## Ba3Ru8O24 [P2/m]
r2SCAN results
cell volume (Z = 1): 536.2 Å³

## Re2Os4Ir3Be6 [I4/mmm]
r2SCAN results
cell volume (Z = 2): 348.0 Å³

## YWC2 [Pnma]
r2SCAN results
cell volume: 208.3 Å³
number of atoms in the cell: 16

## Sr2ZnSbP [Ima2]
PBEsol results
cell volume (Z = 4): 554.5 Å³

## Ca4ZnCu5Ga2 [Amm2]
r2SCAN results
cell volume (24 atoms): 430.5 Å³

## Ca2SnSe3 [P-3m1]
PBEsol results
cell volume: 155.5 Å³
number of atoms in the cell: 6
volume per atom: 25.92 Å³

## Mg3Pd20Si6 [I4/mmm]
r2SCAN results
cell volume: 897.8 Å³
number of formula units Z: 2
volume per atom: 15.48 Å³

## Nb2Mn [I4/mcm]
MS0 results
cell volume: 191.0 Å³
number of atoms in the cell: 12
volume per atom: 15.92 Å³

## CaTeF6 [Fm-3m]
r2SCAN results
cell volume (32 atoms): 649.6 Å³
volume per atom: 20.30 Å³

## LiTlGe [P6_3mc]
PET-MAD-S 1.6 (machine-learned potential) results
cell volume: 133.4 Å³
number of atoms in the cell: 6
volume per atom: 22.23 Å³

## La2Ti2O7 (lanthanum dititanate) [P2_1]
vdW-DF2 results
cell volume (44 atoms): 603.2 Å³

## antifluorite lithium sulphide
revPBE results
cell volume (Z = 4): 192.6 Å³

## Pb3ZnGe5O14 [P321]
PBEsol results
cell volume (Z = 1): 309.3 Å³

## hcp Cd [P63/mmc]
PET-MAD-S 1.6 (machine-learned potential) results
cell volume: 44.55 Å³
number of atoms in the cell: 2

## K6Si10O23 [Amm2]
r2SCAN results
cell volume: 1175 Å³
number of formula units Z: 2
volume per atom: 15.07 Å³

## In4Nb7Mo5O24 [P2_1/m]
r2SCAN results
cell volume (80 atoms): 1205 Å³
volume per atom: 15.06 Å³